Calculated properties

When B2 CaCd is calculated with PET-MAD-S 1.6 (machine-learned potential), the volume of the unit cell (Z = 1) is 55.33 Å³.
When In$_{2}$PbFeCl$_{6}$ in R$\bar{3}$, No. 148 is calculated with r2SCAN meta-GGA, the unit cell volume (hexagonal axes) is 846.4 Å³ and the number of formula units Z is 3.
We ran r²SCAN+rVV10 on Ta8Mo7S in P4mm and found that its unit cell volume (32 atoms) is 529.6 Å³.
When Sn$_{3}$S$_{4}$Se$_{2}$ in C2/m, No. 12 is calculated with rev-vdW-DF2, the unit cell volume (Z = 2) is 444.0 Å³.
When BaTeF$_{6}$ in Fdd2, No. 43 is calculated with DFT (PBEsol), the unit cell volume (Z = 16) is 2026 Å³.
When Hg$_{2}$PBr in R3m, No. 160 is calculated with PET-OMat-S (machine-learned potential), the unit-cell volume (hexagonal axes) is 379.1 Å³ and the number of formula units Z is 3.
We ran r2SCAN meta-GGA on HfGeO4 in I41/amd and found that its unit-cell volume is 278.5 Å³, its number of atoms in the cell is 24 and its volume per atom is 11.60 Å³.
When antiperovskite Ni$_{3}$InN is calculated with PET-OMat-S (machine-learned potential), the unit cell volume is 57.79 Å³, the number of formula units Z is 1 and the volume per atom is 11.56 Å³.
When MgCr(CO3)2 in P-1 is calculated with r²SCAN+U+rVV10, the cell volume is 242.6 Å³ and the number of formula units Z is 2.
We ran DFT (PBEsol) on CoSb2 in Pnnm and found that its unit cell volume (6 atoms) is 117.5 Å³.
We ran DFT (PBE) on MgPb in Pmma, No. 51 and found that its cell volume V (Z = 2) is 106.2 Å³.
We ran r2SCAN meta-GGA on Sr$_{2}$Y$_{2}$Se$_{5}$ in C2/m, No. 12 and found that its conventional cell volume (Z = 4) is 1108 Å³.